Simulation summary

Compound	Symmetry	Functional	Result
triclinic C$_{10}$H$_{16}$N$_2$S$_4$	P$\bar{1}$	r2SCAN+rVV10	electron mass (at 7° from b) 3.4 m_e; electron mass (at 16° from the normal to the ab plane) 11 m_e
monoclinic Li$_3$Se$_6$V$_2$Zr	C2/m	DFT-r2SCAN	electron mass (along b) 18 m_e; electron mass (at 4° from a) 18 m_e
monoclinic FrGaS$_2$	C2/c	r2SCAN+rVV10	electron mass (at 3° from the normal to the ab plane) 0.26 m_e; electron mass (at 3° from a) 0.32 m_e; electron mass (along b) 0.38 m_e
rhombohedral CaO$_{12}$Rh$_2$Sr$_7$	R32	DFT-r2SCAN	electron mass (in the ab plane) 5.7 m_e; electron mass (along c) 7.0 m_e
orthorhombic Cl$_3$CoTl	Pbca	r2SCAN+U	electron mass (along b) 30 m_e; electron mass (along a) 33 m_e
monoclinic AsBa$_6$Bi$_2$Sb	P2$_1$/c	r2SCAN+rVV10	electron mass (at 15° from [10−1]) 0.21 m_e; electron mass (along b) 0.23 m_e; electron mass (at 20° from [101]) 0.24 m_e
trigonal Br$_7$Nb$_3$S	P3m1	r2SCAN+rVV10	electron mass (in the ab plane) 8.4 m_e; electron mass (along c) 1.4 m_e
monoclinic HNa$_2$O$_5$PZn	P2$_1$/c	DFT-r2SCAN	electron mass (at 6° from c) 0.49 m_e; electron mass (along b) 0.50 m_e; electron mass (at 6° from the normal to the bc plane) 0.59 m_e
monoclinic C$_{15}$H$_{10}$O$_3$	Cc	r2SCAN+rVV10	electron mass (at 13° from a) 4.1 m_e; electron mass (along b) 11 m_e; electron mass (at 13° from the normal to the ab plane) 16 m_e
LuMoO4	C2/c	r2SCAN+U	electron mass (at 20° from the normal to the ab plane) 0.79 m_e; electron mass (along b) 1.4 m_e; electron mass (at 20° from a) 2.2 m_e
rhombohedral F$_3$O$_3$Te$_2$	R$\bar{3}$	r2SCAN+rVV10	electron mass (in the ab plane) 1.7 m_e; electron mass (along c) 1.6 m_e
monoclinic Cs$_3$NpSe$_6$Sr$_2$	C2/m	r2SCAN+rVV10	electron mass (along a) 1.4 m_e; electron mass (along b) 19 m_e
triclinic BiInO$_8$Ta$_2$	P$\bar{1}$	DFT-r2SCAN	electron mass (at 8° from [11−1]) 1.2 m_e; electron mass (at 12° from [1−10]) 3.3 m_e; electron mass (at 19° from [101]) 3.6 m_e
TlPuVO6	C2	DFT-r2SCAN	electron mass (at 2° from a) 12 m_e; electron mass (along b) 17 m_e
triclinic C$_8$H$_7$IO$_2$Ru	P$\bar{1}$	r2SCAN+rVV10	electron mass (at 4° from [110]) 0.95 m_e; electron mass (at 2° from [1−10]) 5.1 m_e
Ag2HgSnS4	I-42m	r2SCAN+rVV10	electron mass (in the ab plane) 0.078 m_e; electron mass (along c) 0.11 m_e
rhombohedral NSTa	R$\bar{3}$m	r2SCAN+rVV10	electron mass (in the ab plane) 0.33 m_e
Cs3K2AuAs2	R-3m	r2SCAN+rVV10	electron mass (in the ab plane) 0.32 m_e; electron mass (along c) 0.24 m_e
CsRbY2Se4	P-6m2	r2SCAN+rVV10	electron mass (in the ab plane) 0.49 m_e; electron mass (along c) 0.64 m_e
Rb4KH5	Immm	r2SCAN+rVV10	electron mass (along a) 0.46 m_e; electron mass (along b) 0.51 m_e; electron mass (along c) 0.65 m_e
Cu2MnSnTe3S	Cm	r2SCAN+rVV10	electron mass (along b) 0.18 m_e; electron mass (along c) 0.18 m_e; electron mass (normal to the bc plane) 0.40 m_e
trippkeite As$_2$CuO$_4$	-	DFT-r2SCAN	electron mass (in the ab plane) 24 m_e; electron mass (along c) 2.7 m_e
BaPdO3	C2/m	DFT-r2SCAN	electron mass (at 17° from the normal to the ab plane) 0.79 m_e; electron mass (at 17° from a) 3.5 m_e; electron mass (along b) 3.6 m_e
orthorhombic As$_2$Hg$_4$O$_7$	Pnma	DFT-r2SCAN	electron mass (along b) 0.20 m_e; electron mass (along a) 0.41 m_e; electron mass (along c) 0.42 m_e